## rhombohedral Hf2V3Ga (R-3m)
DFT (r2SCAN) results
magnitude of C_Q(V): 2.49 MHz
maximum vanadium nuclear quadrupole resonance (NQR) frequency: 0.523 MHz
electric field gradient (EFG) V_zz at gallium nuclei: -7.04 ×10²¹ V/m²
η_Q(Ga): 0.13
magnitude of C_Q(Ga): 29.1 MHz
maximum gallium nuclear quadrupole resonance (NQR) frequency: 14.6 MHz

## hexagonal CrVSe4 (P-6m2)
r2SCAN+rVV10 results
magnitude of C_Q(V): 6.86 MHz
maximum vanadium nuclear quadrupole resonance (NQR) frequency: 1.47 MHz

## monoclinic Ba2NdRuO6 (C2/m)
DFT (r2SCAN) results
magnitude of C_Q(Ru): 2.90 MHz
maximum ruthenium nuclear quadrupole resonance (NQR) frequency: 0.869 MHz

## V2RuGe (P21/m)
DFT (r2SCAN) results
magnitude of C_Q(Ge): 14.3 MHz
maximum germanium nuclear quadrupole resonance (NQR) frequency: 2.28 MHz

## trigonal NaTlCaCl6 (P-31c)
r2SCAN+rVV10 results
magnitude of C_Q(Cl): 24.9 MHz
maximum chlorine nuclear quadrupole resonance (NQR) frequency: 13.0 MHz

## rhombohedral RbK2LaI6 (R3)
r2SCAN+rVV10 results
magnitude of C_Q(La): 4.29 MHz
maximum lanthanum nuclear quadrupole resonance (NQR) frequency: 0.919 MHz

## orthorhombic NaMg2InF8 (Cmmm)
DFT (r2SCAN) results
magnitude of C_Q(Mg): 4.83 MHz
maximum magnesium nuclear quadrupole resonance (NQR) frequency: 1.44 MHz
electric field gradient (EFG) V_zz at indium nuclei: 5.79 ×10²¹ V/m²
η_Q(In): 0.12
magnitude of C_Q(In): 108 MHz
maximum indium nuclear quadrupole resonance (NQR) frequency: 18.0 MHz

## monoclinic BaSrNi (C2/m)
r2SCAN+rVV10 results
magnitude of C_Q(Sr): 34.1 MHz
maximum strontium nuclear quadrupole resonance (NQR) frequency: 5.55 MHz
electric field gradient (EFG) V_zz at nickel nuclei: 1.49 ×10²¹ V/m²
η_Q(Ni): 0.88
magnitude of C_Q(Ni): 5.85 MHz
maximum nickel nuclear quadrupole resonance (NQR) frequency: 3.28 MHz

## hexagonal CaPd6In (P-6m2)
DFT (r2SCAN) results
magnitude of C_Q(In): 13.6 MHz
maximum indium nuclear quadrupole resonance (NQR) frequency: 2.27 MHz

## monoclinic K2SrCd2S4 (C2/m)
r2SCAN+rVV10 results
magnitude of C_Q(Sr): 59.6 MHz
maximum strontium nuclear quadrupole resonance (NQR) frequency: 9.92 MHz
electric field gradient (EFG) V_zz at cadmium nuclei: -7.81 ×10²¹ V/m²
η_Q(Cd): 0.53

## tetragonal Cs2RbCd2Cl7 (I4/mmm)
r2SCAN+rVV10 results
magnitude of C_Q(Rb): 1.58 MHz
maximum rubidium nuclear quadrupole resonance (NQR) frequency: 0.791 MHz
electric field gradient (EFG) V_zz at cadmium nuclei: -2.51 ×10²¹ V/m²
η_Q(Cd): 0.00

## hexagonal Ba5Re3O15Cl (P63cm)
DFT (r2SCAN) results
magnitude of C_Q(Cl): 0.157 MHz
maximum chlorine nuclear quadrupole resonance (NQR) frequency: 0.079 MHz

## orthorhombic K2Ag2TiTe4 (C222)
r2SCAN+rVV10 results
magnitude of C_Q(Ti): 5.13 MHz
maximum titanium nuclear quadrupole resonance (NQR) frequency: 1.09 MHz
electric field gradient (EFG) V_zz at tellurium nuclei: 12.6 ×10²¹ V/m²
η_Q(Te): 0.86

## monoclinic CrPd2Au6 (C2/m)
DFT (r2SCAN) results
magnitude of C_Q(Pd): 36.8 MHz
maximum palladium nuclear quadrupole resonance (NQR) frequency: 11.0 MHz

## orthorhombic Sr8InAl2 (Immm)
DFT (r2SCAN) results
magnitude of C_Q(Al): 3.90 MHz
maximum aluminum nuclear quadrupole resonance (NQR) frequency: 1.06 MHz

## trigonal BaMnRhO6 (P312)
DFT (r2SCAN) results
magnitude of C_Q(Mn): 8.59 MHz
maximum manganese nuclear quadrupole resonance (NQR) frequency: 2.58 MHz
electric field gradient (EFG) V_zz at rhodium nuclei: 4.33 ×10²¹ V/m²
η_Q(Rh): 0.00
electric field gradient (EFG) V_zz at oxygen nuclei: 5.28 ×10²¹ V/m²
η_Q(O): 0.65

## BaAl4Sb2O12 (I4/m)
DFT (r2SCAN) results
magnitude of C_Q(Al): 2.70 MHz
maximum aluminum nuclear quadrupole resonance (NQR) frequency: 0.801 MHz
electric field gradient (EFG) V_zz at antimony nuclei: 4.42 ×10²¹ V/m²
η_Q(Sb): 0.62
magnitude of C_Q(Sb): 58.0 MHz
maximum antimony nuclear quadrupole resonance (NQR) frequency: 16.3 MHz

## orthorhombic V2MoGe6 (C222)
DFT (r2SCAN) results
magnitude of C_Q(Mo): 0.708 MHz
maximum molybdenum nuclear quadrupole resonance (NQR) frequency: 0.198 MHz

## triclinic CuC10N2H6I4Br2 (P-1)
r2SCAN+rVV10 results
magnitude of C_Q(N): 2.45 MHz
maximum nitrogen nuclear quadrupole resonance (NQR) frequency: 1.98 MHz
electric field gradient (EFG) V_zz at bromine nuclei: 26.6 ×10²¹ V/m²
η_Q(Br): 0.53
magnitude of C_Q(Br): 199 MHz
maximum bromine nuclear quadrupole resonance (NQR) frequency: 104 MHz

## tetragonal BaNi2P4
DFT (r2SCAN) results
magnitude of C_Q(Ni): 0.365 MHz
maximum nickel nuclear quadrupole resonance (NQR) frequency: 0.182 MHz
electric field gradient (EFG) V_zz at phosphorus nuclei: 7.20 ×10²¹ V/m²
η_Q(P): 0.78

## Zr3NiRh2Al3 (P-62m)
DFT (r2SCAN) results
magnitude of C_Q(Al): 3.06 MHz
maximum aluminum nuclear quadrupole resonance (NQR) frequency: 0.863 MHz

## rhombohedral Ta2Cr3Al (R-3m)
DFT (r2SCAN) results
magnitude of C_Q(Cr): 10.9 MHz
maximum chromium nuclear quadrupole resonance (NQR) frequency: 5.46 MHz
electric field gradient (EFG) V_zz at aluminum nuclei: -1.78 ×10²¹ V/m²
η_Q(Al): 0.00
magnitude of C_Q(Al): 6.33 MHz
maximum aluminum nuclear quadrupole resonance (NQR) frequency: 1.90 MHz

## orthorhombic LaMgPdZn2 (Imm2)
DFT (r2SCAN) results
magnitude of C_Q(Mg): 3.71 MHz
maximum magnesium nuclear quadrupole resonance (NQR) frequency: 1.08 MHz
electric field gradient (EFG) V_zz at palladium nuclei: -10.8 ×10²¹ V/m²
η_Q(Pd): 0.64
magnitude of C_Q(Pd): 172 MHz
maximum palladium nuclear quadrupole resonance (NQR) frequency: 48.3 MHz

## hexagonal SrMg2Ag3 (P6/mmm)
DFT (r2SCAN) results
magnitude of C_Q(Mg): 3.93 MHz
maximum magnesium nuclear quadrupole resonance (NQR) frequency: 1.18 MHz
electric field gradient (EFG) V_zz at silver nuclei: -4.15 ×10²¹ V/m²
η_Q(Ag): 0.71

## monoclinic Ba2LaMoO6 (P21/c)
r2SCAN+U results
magnitude of C_Q(La): 40.4 MHz
maximum lanthanum nuclear quadrupole resonance (NQR) frequency: 8.53 MHz
electric field gradient (EFG) V_zz at molybdenum nuclei: 7.82 ×10²¹ V/m²
η_Q(Mo): 0.27
magnitude of C_Q(Mo): 4.16 MHz
maximum molybdenum nuclear quadrupole resonance (NQR) frequency: 1.23 MHz

## MnPdTe4 (C2/m)
r2SCAN+rVV10 results
magnitude of C_Q(Pd): 18.3 MHz
maximum palladium nuclear quadrupole resonance (NQR) frequency: 5.06 MHz

## monoclinic Cu2As2O7 (C2/c)
DFT (r2SCAN) results
magnitude of C_Q(As): 89.6 MHz
maximum arsenic nuclear quadrupole resonance (NQR) frequency: 45.8 MHz

## tetragonal Ni2Pt3Zn (P4/mmm)
DFT (r2SCAN) results
magnitude of C_Q(Zn): 8.86 MHz
maximum zinc nuclear quadrupole resonance (NQR) frequency: 2.66 MHz

## tetragonal SrAu5Al (I-4m2)
DFT (r2SCAN) results
magnitude of C_Q(Al): 4.53 MHz
maximum aluminum nuclear quadrupole resonance (NQR) frequency: 1.36 MHz

## CaPt4Ga2 (P42/mnm)
DFT (r2SCAN) results
magnitude of C_Q(Ga): 33.5 MHz
maximum gallium nuclear quadrupole resonance (NQR) frequency: 16.7 MHz

## trigonal V10Ge6B (P-31m)
DFT (r2SCAN) results
magnitude of C_Q(B): 0.341 MHz
maximum boron nuclear quadrupole resonance (NQR) frequency: 0.170 MHz

## tetragonal YPdZnGa2 (I-4m2)
DFT (r2SCAN) results
magnitude of C_Q(Ga): 9.43 MHz
maximum gallium nuclear quadrupole resonance (NQR) frequency: 5.20 MHz